magnesium bismuth oxide (Mg4Bi2O) [I4/mmm, No. 139] | HSE06 hybrid DFT | unit-cell volume (Z = 2): 283.4 Å³
copper tantalum oxide (CuTa2O6) [P21/c, No. 14] | r²SCAN+U | cell volume V (36 atoms): 405.4 Å³
scandium gallium aluminum nitride (ScGaAl2N4) [P1, No. 1] | HSE06 hybrid DFT | volume of the unit cell: 184.9 Å³ | number of formula units Z: 2
intermetallic MnFe2Ga3 [Cmmm, No. 65] | HSE03 (remark: doubtful) | unit cell volume: 202.7 Å³ | number of formula units Z: 2 | volume per atom: 16.89 Å³
intermetallic Co4Fe3Pd [P-6m2, No. 187] | DFT (PBEsol) | unit-cell volume: 90.55 Å³ | number of formula units Z: 1
Sr4Bi2O [I4mm] | r²SCAN+rVV10 | unit cell volume: 437.2 Å³ | number of atoms in the cell: 14
MnNbTe5 [P21/m] | r²SCAN+rVV10 | unit-cell volume: 390.3 Å³ | number of formula units Z: 2
Cu2SeS3 [Pm, No. 6] | PET-OMAD-S (machine-learned potential) | volume of the conventional unit cell: 99.29 Å³ | number of formula units Z: 1